DFT results

Crystal & Space group & Case & Method & Remark & Result \\
\hline
ordered YP0.25Sb0.75 & Cmmm & - & MACE-MPA-0 (machine-learned potential) & - & bulk modulus 62 GPa \\
LaRuSbO6 & P312 & - & PBEsol & - & shear modulus (Hill average) 51.57 GPa; Young's modulus (Hill average) 138.1 GPa; elastic constant C11 246.9 GPa; elastic constant C12 136.4 GPa; elastic constant C13 102.0 GPa; elastic constant C33 162.1 GPa \\
layered perovskite La2Ti2O7 & P2_1 & - & r2SCAN & signs depend on the cell's orientation & piezoelectric stress coefficient (e34) -0.16 C/m²; piezoelectric stress coefficient (e36) -0.07 C/m² \\
CaMnB4 & Pbam & - & r2SCAN & - & states at the Fermi level per eV per atom of its element (Ca 3d) 0.091; states at the Fermi level per eV per atom of its element (Mn 3d) 0.49; states at the Fermi level per eV per atom of its element (B 2p) 0.051 \\
C9H7NO4Zn & C2/c & point defect Va_O, site 8f at 0.06 0.1 0.57 & r2SCAN+rVV10 with HSE06 band edges & - & transition level above valence band (+2/+1) 0.58 eV; transition level below conduction band (+2/+1) 4.11 eV; transition level above valence band (+1/0) 2.01 eV; transition level below conduction band (+1/0) 2.68 eV; transition level above valence band (0/-1) 4.17 eV; transition level below conduction band (0/-1) 0.52 eV \\
Bi2CoO3(SO4) & Pbcm & - & r2SCAN+U+rVV10 and HSE06 & - & static dielectric constant 16.2 \\
NbI4 & Cmc2_1 & point defect Va_Nb & r2SCAN+rVV10 with HSE06 band edges & further charges may be stable & zero phonon line (electron capture at charge +1) 0.65 eV; relaxation energy (electron capture at charge +1) 0.29 eV; mean phonon energy (electron capture at charge +1) 9 meV; classical barrier to nonradiative capture (electron capture at charge +1) 0.12 eV; emission peak if radiative (electron capture at charge +1) 0.37 eV; emission width at 300 K (electron capture at charge +1) 0.29 eV \\
AlxGa1−xSb (x = 0.1875)/InxGa1−xSb (x = 0.0625) interface, (001) orientation, at the in-plane lattice constant of InAs & - & - & HSE06 + spin-orbit coupling & - & electron barrier from the first layer into the second -0.189 eV; hole barrier from the first layer into the second -0.105 eV; computed first layer's gap 0.810 eV; computed second layer's gap 0.516 eV \\